First-principles data

crystal & symmetry & functional & remark & result \\
\hline
tetragonal NbRuO$_4$ & I4$_1$md, tetragonal & r2SCAN meta-GGA & only rough, in a semimetal & ratio of the second-greatest to the greatest of the three principal plasma energies 1 \\
hexagonal CuLaSi & P6$_3$/mmc, hexagonal & r2SCAN meta-GGA & - & ratio of the second-greatest to the greatest of the three principal plasma energies 1; share of sunlight that a flat surface absorbs 52 %; transmittance of daylight through a film 10 nm thick 37 %; plasmonic quality −ε1/ε2 at 633 nm 0.00; reflectance at 633 nm 44 %; contrast of the reflectance between polarisations at 633 nm 5 points \\
Cu5As2 & Ibam & r2SCAN meta-GGA & - & ratio of the second-greatest to the greatest of the three principal plasma energies 0.98; share of sunlight that a flat surface absorbs 45 %; transmittance of daylight through a film 10 nm thick 22 %; plasmonic quality −ε1/ε2 at 633 nm 0.00; reflectance at 633 nm 44 %; contrast of the reflectance between polarisations at 633 nm 9 points \\